Simulation summary

compound	space group	theory	electron density-of-states effective mass [m0]	N$_c$ at 300 K [cm⁻³]	energy distance from the lowest conduction band to the next [eV]	effective mass of a hole (m*$_h$) [m0]	valence-band density-of-states effective mass [m0]	300 K effective density of valence-band states N$_V$ [cm⁻³]
Nb2S9	P-1	r2SCAN+rVV10	3.4	1.5e+20	0.05	3.7	3.3	1.5e+20
2H-TaNaS$_2$	-	r²SCAN	1.9	6.5e+19	0.71	0.62	0.64	1.3e+19